First-principles data

With r2SCAN+rVV10, we obtain for Cs3YSc2Se6 (C2/m) an energy above hull of 8 meV/atom, a cohesive energy of 4.53 eV/atom and a density of 4.88 g/cm³. Calculations on Ba$_3$Rh(CN)$_3$ (P6$_3$/m) with r2SCAN yield an energy above hull of 0.0 meV/atom, a cohesive energy of 5.62 eV/atom and a density of 4.55 g/cm³. Calculations on AsCsP₂Se₇ (No. 5) with r2SCAN+rVV10 yield an energy above hull of 4 meV/atom, a cohesive energy of 3.07 eV/atom and a density of 4.26 g/cm³. With r2SCAN, we obtain for Ga$_2$Mo$_3$O$_{12}$ (Pbcn) an energy above hull of 0.0 meV/atom, a cohesive energy of 5.41 eV/atom and a density of 3.79 g/cm³. Calculations on C$_8$H$_{12}$CuN$_4$O$_6$V$_2$ (P2$_1$/c) with r2SCAN+rVV10 yield an energy above hull of 178 meV/atom, a cohesive energy of 4.89 eV/atom and a density of 2.14 g/cm³. Calculations on Ga₂SSeTe (No. 9) with r2SCAN+rVV10 yield an energy above hull of 37 meV/atom, a cohesive energy of 3.48 eV/atom, a density of 4.77 g/cm³ and a formation energy with spin-orbit coupling of -0.604 eV/atom. Calculations on Ba$_2$(HF$_2$)(PF$_6$)F$_2$ (P$\bar{1}$) with r2SCAN yield an energy above hull of 20 meV/atom, a cohesive energy of 4.61 eV/atom and a density of 4.06 g/cm³. Calculations on Rb$_2$NdErTe$_4$ (P2/m) with r2SCAN+rVV10 (remark: 4f levels left out) yield an energy above hull of 5 meV/atom and a density of 5.50 g/cm³.